First-principles data

[PET-OMat-S (machine-learned potential)] orthorhombic VSe (space group Cmcm) (remark: doubtful: it relaxed to a cell whose proportions differ from the given one's by over 8%): cell volume V = 143.5 Å³, number of formula units Z = 4
[PBEsol] monoclinic Zn2HgMgTe3Se (space group Cm): cell volume V = 466.8 Å³, number of formula units Z = 2, volume per atom = 29.17 Å³
[r2SCAN] VMnCo2 (space group Fm-3m): cell volume V = 189.9 Å³, number of atoms in the cell = 16
[PET-OMat-S (machine-learned potential)] hexagonal Co3Ti3Ge2Si (space group P-62m): cell volume V = 121.2 Å³, number of atoms in the cell = 9, volume per atom = 13.47 Å³
[r2SCAN] orthorhombic PbInFe2 (space group Imm2): cell volume V (24 atoms) = 465.6 Å³
[HSE06] CsCl-type TlI (space group Pm-3m): cell volume V (2 atoms) = 77.38 Å³
[PBEsol] orthorhombic VGdO3 (space group Pnma) (remark: not the ground state): cell volume V = 222.9 Å³, number of formula units Z = 4
[EAM (force field)] L12 AlFe3: cell volume V (4 atoms) = 53.44 Å³
[PET-OMat-S (machine-learned potential)] tetragonal WCo2Si3 (space group P-4m2): cell volume V (6 atoms) = 82.01 Å³, volume per atom = 13.67 Å³
[PBE] CoNiAl2 (space group Pmm2): cell volume V (Z = 1) = 49.68 Å³
[MACE-MPA-0 (machine-learned potential)] cubic InAuNi2 (space group F-43m): cell volume V = 241.7 Å³, number of atoms in the cell = 16, volume per atom = 15.11 Å³
[r2SCAN] InGa3P3Sb (space group Pm): cell volume V = 189.3 Å³, number of formula units Z = 1
[r2SCAN] monoclinic FeTl2Se2 (space group C2/m): cell volume V = 581.2 Å³, number of atoms in the cell = 20
[r²SCAN+rVV10] monoclinic In2Te3 (space group Cm): cell volume V = 654.4 Å³, number of atoms in the cell = 20
[r2SCAN] Au5Al3 (space group P4/mmm): cell volume V = 130.7 Å³, number of atoms in the cell = 8
[PET-OMat-S (machine-learned potential)] SnGeTeSe (space group P1): cell volume V = 234.1 Å³, number of atoms in the cell = 8
[optB86b-vdW] cubic Ni (space group Fm-3m): cell volume V (4 atoms) = 42.41 Å³, volume per atom = 10.60 Å³
[r²SCAN+rVV10] rhombohedral SnLuCsS4 (space group R-3): cell volume V (hexagonal axes, Z = 6) = 1427 Å³
[HSE06] orthorhombic Al6Mn3VNb2 (space group Imm2): cell volume V = 322.3 Å³, number of atoms in the cell = 24, volume per atom = 13.43 Å³
[r2SCAN] orthorhombic NiScGe2 (space group Immm): cell volume V (Z = 8) = 515.2 Å³, volume per atom = 16.10 Å³
[PET-OMat-S (machine-learned potential)] Fe3Cu (space group Pm-3m): cell volume V = 46.90 Å³, number of atoms in the cell = 4
[PET-OMAD-S+D3(BJ) (machine-learned potential)] zinc blende CuCl (space group F-43m): cell volume V (Z = 4) = 142.9 Å³
[PBEsol] Lu3Y3MoAs2 (space group P-62m): cell volume V (Z = 1) = 212.8 Å³
[SevenNet-l3i5 (machine-learned potential)] orthorhombic BaO4Br2 (space group Ccce): cell volume V (28 atoms) = 620.4 Å³